First-principles data

r2SCAN predicts that AcCmV₂O₈ (I-4m2) has a valence band effective density of states Nv at 300 K of 2.8e+20 cm^-3, an E(VB) − E(VB−1) in the spin channel of the valence-band maximum of 0.00 eV and an energy separation between the spin-up and spin-down valence-band maxima of 0.49 eV.